First-principles data

Task: estimate the r²SCAN result for Tl2UV2S6 (space group #12).
Answer: enthalpy of formation -1.22 eV/atom

Q: What does r2SCAN+rVV10 give for NaNbSe2 (space group P63/mmc)?
A: The enthalpy of formation is -1.20 eV/atom.

Q: What does GGA-PBEsol give for AgSn5Sb4 (space group #139)?
A: The enthalpy of formation is 0.02 eV/atom.

Task: estimate the r2SCAN+rVV10 result for ceria (CeO2).
Answer: enthalpy of formation -3.77 eV/atom
Experimentally, it has a formation enthalpy of -1089 kJ/mol (298 K).

Q: What does HSE give for CaMgLa2Ga8 (space group #115) (2 + 2 superlattice)?
A: The enthalpy of formation is -0.43 eV/atom.

Q: What does r²SCAN give for kotulskite (PdTe) (space group #194)?
A: The enthalpy of formation is -0.36 eV/atom.
Experimentally, it has a formation enthalpy of -9 kcal/mol (298 K).

Q: What does r²SCAN give for Cu3Mg3(AsO4)4 (space group #14)?
A: The enthalpy of formation is -1.64 eV/atom.

Q: What does PET-OMat-S+D3(BJ) (machine-learned potential) give for In3GaP2Sb2 (space group Cm)?
A: The enthalpy of formation is -0.10 eV/atom.